PET-OMat-S+D3(BJ) (machine-learned potential) predicts that Sc2In3AlN6 (P2/m) has a conventional cell volume of 138.5 Å³, a number of atoms in the cell of 12 and a volume per atom of 11.54 Å³.
DFT-PBE gives NiAs-type TiTe (P63/mmc) a conventional cell volume of 84.98 Å³ and a number of atoms in the cell of 4.
DFT-PBEsol gives cubic Cs2RbIrH6 (Fm-3m) a unit-cell volume (Z = 4) of 689.6 Å³ and a volume per atom of 17.24 Å³.
SevenNet-l3i5 (machine-learned potential) gives rhombohedral BaPtF6 (R-3m) a unit-cell volume (hexagonal axes, Z = 3) of 374.7 Å³ and a volume per atom of 15.61 Å³.
SevenNet-l3i5 (machine-learned potential) predicts that tetragonal PdCuAsO (P4/nmm) has a unit cell volume of 136.8 Å³ and a number of formula units Z of 2.
DFT-r2SCAN predicts that monoclinic TiZrO4 (C2/m) has a cell volume (24 atoms) of 320.7 Å³ and a volume per atom of 13.36 Å³.
DFT-r2SCAN predicts that tetragonal BaSrZnWO6 (I-4) has a volume of the unit cell (Z = 2) of 260.0 Å³.
r2SCAN+rVV10 predicts that monoclinic BiSbIBr (C2/m) has a unit cell volume of 596.3 Å³ and a number of atoms in the cell of 16.